- hexagonal Be2Li2PAs (space group P-6m2, no. 187): PET-OMat-S (machine-learned potential) unit cell volume 89.23 Å³, number of formula units Z 1
- tetragonal Al2CaSe4 (space group I422, no. 97): HSE06 volume of the unit cell (14 atoms) 354.6 Å³
- MgPd5Si (space group P4/mmm): r2SCAN cell volume V (Z = 1) 106.8 Å³
- Cd2SiGeP2As2 (space group P1): HSE06 cell volume 185.5 Å³, number of atoms in the cell 8
- hexagonal germanium telluride (space group P63/mmc, no. 194): r2SCAN volume of the unit cell (Z = 2) 109.1 Å³
- InZr2C MAX phase (space group P63/mmc, no. 194): PBEsol unit cell volume 143.4 Å³, number of formula units Z 2
- AuIn2 (space group Fm-3m): PBE volume of the unit cell (12 atoms) 296.7 Å³
- monoclinic W2NbTaAs8 (space group Cm, no. 8): PBEsol volume of the unit cell 412.9 Å³, number of atoms in the cell 24, volume per atom 17.20 Å³
- orthorhombic Sn3Si2C3 (space group Fmm2, no. 42): PBEsol (remark: doubtful: it relaxed to a cell whose proportions differ from the given one's by over 8%) cell volume 541.2 Å³, number of formula units Z 4
- CoNi5 (space group Amm2): PET-OMat-S (machine-learned potential) unit cell volume 129.8 Å³, number of atoms in the cell 12
- cubic Pb3SnCs4I12 (space group Im-3m, no. 229): optB88-vdW cell volume 2073 Å³, number of formula units Z 2
- SrCoAl4 (space group Pmma): revTPSS volume of the conventional unit cell (12 atoms) 221.0 Å³
- TmPd5In3 (space group P3m1): PBE unit cell volume (Z = 1) 164.2 Å³
- In4GaPAs4 (space group R3m): SevenNet-l3i5 (machine-learned potential) cell volume (hexagonal axes) 834.6 Å³, number of formula units Z 3
- orthorhombic Pb2IrLa (space group Cmcm, no. 63): PBEsol volume of the unit cell (16 atoms) 422.3 Å³
- B11 CuTi: PBEsol unit cell volume (Z = 2) 55.33 Å³
- trigonal Zn2HgCdTe4 (space group P3m1, no. 156): PBEsol cell volume 248.4 Å³, number of formula units Z 1, volume per atom 31.05 Å³
- rhombohedral Sn4SiGe5 (space group R3m, no. 160): PBEsol conventional cell volume (hexagonal axes, 30 atoms) 812.4 Å³
- orthorhombic Cu3IrH (space group Imma, no. 74): r2SCAN unit cell volume (20 atoms) 207.6 Å³, volume per atom 10.38 Å³
- Sn2Si2GeC3 (space group Fmm2): PBE cell volume V 501.6 Å³, number of atoms in the cell 32
- tetragonal Li2BrI (space group I-42d, no. 122): SevenNet-l3i5 (machine-learned potential) unit-cell volume 475.7 Å³, number of formula units Z 4
- Ba4Si3GeO12 (space group P1): rigid-ion Morse (force field) conventional cell volume 335.2 Å³, number of formula units Z 1
- tetragonal PdMn (space group P4/mmm, no. 123): HSE06 unit-cell volume (Z = 1) 31.16 Å³, volume per atom 15.58 Å³
- trigonal TiWSeTe3 (space group P3m1, no. 156): rev-vdW-DF2 unit cell volume 150.7 Å³, number of atoms in the cell 6